amorphous As24Ge37Sb8Te31 by r2SCAN with HSE06's shift (remark: a learned potential made the glass) → n at 1550 nm 4.762
amorphous As6S27Se67 by r2SCAN with HSE06's shift (remark: a learned potential made the glass) → n at 1550 nm 2.511
amorphous Ag10Se90 by r2SCAN with HSE06's shift (remark: a learned potential made the glass) → n at 1550 nm 3.286
amorphous As17S12Se58Te13 by r2SCAN with HSE06's shift (remark: a learned potential made the glass) → n at 1550 nm 2.937
amorphous Sb27Te73 by r2SCAN with HSE06's shift (remark: a learned potential made the glass) → n at 1550 nm 5.003
amorphous Ge12S79Si9 by r2SCAN with HSE06's shift (remark: a learned potential made the glass) → n at 1550 nm 1.980
amorphous Ge33Se32Te35 by r2SCAN with HSE06's shift (remark: a learned potential made the glass) → n at 1550 nm 3.550
amorphous Si20As9Te71 by r2SCAN with HSE06's shift (remark: a learned potential made the glass) → n at 1550 nm 3.770
amorphous Sb6Se40Te54 by r2SCAN with HSE06's shift (remark: a learned potential made the glass) → n at 1550 nm 4.386
amorphous Ga25Ge30Te45 by r2SCAN with HSE06's shift (remark: a learned potential made the glass) → n at 1550 nm 4.064
amorphous Ge15S50Se35 by r2SCAN with HSE06's shift (remark: a learned potential made the glass) → n at 1550 nm 2.240
amorphous Ge31Sb23Se22Te24 by r2SCAN with HSE06's shift (remark: a learned potential made the glass) → n at 1550 nm 4.515
amorphous In11Sb57Se14Te18 by r2SCAN with HSE06's shift (remark: a learned potential made the glass) → n at 1550 nm 5.689
amorphous Ge31Sb19Se22Te28 by r2SCAN with HSE06's shift (remark: a learned potential made the glass) → n at 1550 nm 4.401